Simulation summary

## LiBaH3 in No. 221
DFT (PBEsol) results
unit-cell volume: 61.99 Å³
number of formula units Z: 1

## InGaAlVAs4 in No. 6
r2SCAN meta-GGA results
unit cell volume: 194.8 Å³
number of atoms in the cell: 8

## LaYCu2O4 in No. 164
WC results
volume of the conventional unit cell: 132.7 Å³
number of formula units Z: 1

## PbSi4C3Ge2 in P3m1
GFN1-xTB (tight binding) results
volume of the unit cell (10 atoms): 160.5 Å³

## Ba2Al4Si3Sn in No. 115
revTPSS results
unit cell volume: 227.3 Å³
number of formula units Z: 1

## Ge2C in No. 138
BEEF-vdW results
unit cell volume: 198.5 Å³
number of formula units Z: 4
volume per atom: 16.54 Å³

## TiO2 in No. 180
Buckingham (force field) results
volume of the conventional unit cell: 192.6 Å³
number of formula units Z: 3

## In4P3N in No. 215
DFT (PBEsol) results
unit cell volume: 180.6 Å³
number of atoms in the cell: 8

## NpMn2 in No. 227
DFT (PBEsol) results
remark: doubtful
cell volume (Z = 8): 316.7 Å³

## NaCl-type CoN
MACE-MPA-0 (machine-learned potential) results
volume of the conventional unit cell (Z = 4): 65.79 Å³

## MgCu3 in No. 221
r2SCAN meta-GGA results
volume of the conventional unit cell: 51.68 Å³
number of atoms in the cell: 4

## orthorhombic Ba2SiO4 in No. 62
SevenNet-0 (machine-learned potential) results
unit cell volume: 466.4 Å³
number of formula units Z: 4
volume per atom: 16.66 Å³

## Rh5CuAl6 in No. 65
DFT (PBEsol) results
unit cell volume: 315.0 Å³
number of formula units Z: 2

## Au2Ga2Te in No. 139
DFT (PBEsol) results
cell volume V: 199.2 Å³
number of atoms in the cell: 10
volume per atom: 19.92 Å³

## CuAl in No. 227
DFT (PBEsol) results
conventional cell volume: 214.9 Å³
number of formula units Z: 8
volume per atom: 13.43 Å³

## MgCd3Hg2Se2Te4 in P1
DFT-LDA results
unit-cell volume (Z = 1): 376.7 Å³